Computed values

crystal & symmetry & functional & result \\
\hline
Ca2PtAl3 & R-3m & SevenNet-0 (machine-learned potential) & bulk modulus B0 81 GPa \\
MgIr2Zn3 & Cmmm, orthorhombic & DFT-r2SCAN & unscreened plasma frequency 5.17 eV; Fermi-surface rms average of vF 7.85 ×10⁵ m/s; bulk resistivity × electron mean free path 15.1 ×10⁻¹⁶ Ω m²; lowest plasma frequency ωp 4.59 eV; maximum Drude plasma frequency 5.70 eV; figure of merit ρλ along the optimal transport axis 12.5 ×10⁻¹⁶ Ω m² \\